Computed values

Compound; Space group; Method; Centre of gravity of the occupied Se 4p states with respect to the top of the valence band [eV]
LiLa2MnSe5; Cmc21; r²SCAN; -2.34